Simulation summary

r2SCAN meta-GGA predicts that ZnSi2As2 (space group I41/amd) has a unit cell volume of 425.2 Å³, a number of atoms in the cell of 20 and a volume per atom of 21.26 Å³.
PET-MAD-S 1.6 (machine-learned potential) predicts that ordered Hf0.5Ti0.5N (space group C2/m) has a unit-cell volume (16 atoms) of 170.9 Å³.
r2SCAN meta-GGA predicts that ThMg2Si2 (space group P4/mmm) has a unit-cell volume (5 atoms) of 103.5 Å³.
r2SCAN meta-GGA gives NbSnBa2O6 (space group Fm-3m) a unit cell volume (40 atoms) of 566.4 Å³ and a volume per atom of 14.16 Å³.
DFT (PBEsol) predicts that OsThSi3 (space group I4mm) has a unit cell volume (10 atoms) of 175.5 Å³ and a volume per atom of 17.55 Å³.
DFT (PBEsol) gives AlGaAg2S4 (space group I-4) a unit cell volume (16 atoms) of 333.0 Å³.
r2SCAN+rVV10 predicts that Tc2BaSb2 (space group I4/mmm) has a conventional cell volume (10 atoms) of 253.6 Å³ and a volume per atom of 25.36 Å³.
r2SCAN+D4 predicts that YCBr (space group C2/m) has a unit cell volume (Z = 4) of 261.0 Å³.
DFT-LDA gives InScN2 (space group P4/nmm) a unit cell volume of 92.05 Å³ and a number of formula units Z of 2.
r2SCAN meta-GGA gives NpLa2O6 (space group Fddd) a conventional cell volume (Z = 16) of 2076 Å³ and a volume per atom of 14.42 Å³.
r2SCAN meta-GGA gives Ga6Cr2Zr3 (space group Pmmn) a conventional cell volume (Z = 2) of 376.6 Å³.
DFT (PBEsol) predicts that diamond-cubic germanium (space group Fd-3m) has a unit cell volume of 185.3 Å³ and a number of atoms in the cell of 8.
DFT-LDA predicts that Zr3GeP (space group Cmcm) has a cell volume of 379.2 Å³ and a number of atoms in the cell of 20.
LDA+U predicts that cubic VCaO3 has a cell volume V of 52.66 Å³ and a number of formula units Z of 1.
PET-OMAD-S (machine-learned potential) predicts that AuAlNb6 (space group Pm-3) has a volume of the conventional unit cell (Z = 1) of 137.2 Å³.
rigid-ion Morse (force field) gives MgZnO2 (space group Cm) a conventional cell volume of 379.1 Å³ and a number of atoms in the cell of 32.